With HSE06 hybrid DFT, we obtain for C₂₁H₁₄O₅ [#2] a calculated E_g^dir of 3.21 eV and a calculated electronic band gap E_g with SOC included of 3.07 eV.

With r²SCAN+rVV10, we obtain for C21H21OP [R3] a calculated E_g^dir of 4.26 eV.

With r2SCAN meta-GGA, we obtain for B1 F2 K1 O3 Zn2 [#155] a calculated E_g^dir of 4.59 eV.

With r²SCAN+rVV10, we obtain for I5 Mg1 Rb3 [#140] a calculated E_g^dir of 4.06 eV and a calculated electronic band gap E_g with SOC included of 3.72 eV.